With r²SCAN+rVV10, we obtain for Na2TeI6 (P-31m) a cell volume (9 atoms) of 346.5 Å³.
Calculations on Mn3Ga (Pm-3n) with SevenNet-0 (machine-learned potential) yield a cell volume of 93.16 Å³ and a number of atoms in the cell of 8.
Calculations on Mg2La3In (P4/mmm) with r²SCAN+rVV10 yield a cell volume (6 atoms) of 185.9 Å³.
Calculations on Al2SnO5 (C2/c) with r²SCAN+rVV10 yield a cell volume (32 atoms) of 317.8 Å³.
With DFT-PBEsol, we obtain for Ga5P4As (R-3m) a cell volume (hexagonal axes) of 507.5 Å³ and a number of formula units Z of 3.
With DFT-r2SCAN, we obtain for Pd4Si (P4/nmm) a cell volume of 151.9 Å³, a number of formula units Z of 2 and a volume per atom of 15.19 Å³.
Calculations on LaO(O2) (Cmcm) with r²SCAN+rVV10 yield a cell volume of 212.0 Å³ and a number of atoms in the cell of 16.
With DFT-r2SCAN, we obtain for Ba3MgNb2O9 (P-3m1) a cell volume of 205.8 Å³ and a number of formula units Z of 1.
Calculations on W3GaC2 (P6_3/mmc) with DFT-PBEsol yield a cell volume of 146.8 Å³, a number of atoms in the cell of 12 and a volume per atom of 12.24 Å³.
With r²SCAN+D3(BJ), we obtain for 6H-PbI2 a cell volume (9 atoms) of 386.9 Å³.
With MACE-MPA-0 (machine-learned potential), we obtain for La4Zr3O12 (R-3) a cell volume (hexagonal axes, Z = 3) of 804.1 Å³ and a volume per atom of 14.11 Å³.
Calculations on Mg3Ta2B10 (P6/mmm) with DFT-PBE yield a cell volume of 142.2 Å³ and a number of atoms in the cell of 15.
With r²SCAN+U, we obtain for Ni3FeSn2(PO4)6 (R3) a cell volume (hexagonal axes, Z = 3) of 1302 Å³ and a volume per atom of 12.06 Å³.
With DFT-PBEsol, we obtain for H2HfWO6 (R-3) a cell volume (hexagonal axes, 30 atoms) of 269.3 Å³.
With DFT-PBE, we obtain for W3GeSn5 (Fmm2) a cell volume of 693.1 Å³ and a number of atoms in the cell of 36.
With DFT (LDA), we obtain for GeHfO3 (R3m) a cell volume (hexagonal axes) of 203.1 Å³ and a number of formula units Z of 3.
Calculations on La2Ru3CoPb4 (P-4m2) with HSE12s yield a cell volume (Z = 1) of 230.6 Å³.
With optB88-vdW, we obtain for TiMo3Se8 (P-6m2) a cell volume of 262.9 Å³, a number of atoms in the cell of 12 and a volume per atom of 21.91 Å³.
Calculations on Ba2Ni2SnSbGe4 (Amm2) with DFT-HSE06 yield a cell volume (Z = 2) of 439.7 Å³.
Calculations on 211 MAX phase Zr2AlC with r²SCAN+SOC yield a cell volume (Z = 2) of 139.2 Å³.
With PBE+D3(BJ), we obtain for 1T-NbSe2 a cell volume (3 atoms) of 61.96 Å³.
Calculations on ZrScTi2Ni8Zn4 (I4/mmm) with DFT-r2SCAN yield a cell volume of 415.5 Å³, a number of atoms in the cell of 32 and a volume per atom of 12.98 Å³.
Calculations on GeSSe (P3m1) with r²SCAN+rVV10 yield a cell volume of 192.4 Å³ and a number of formula units Z of 3.
With SCAN, we obtain for Ba2B6O9(OH)4 (P2_1) a cell volume (Z = 2) of 493.0 Å³ and a volume per atom of 9.860 Å³.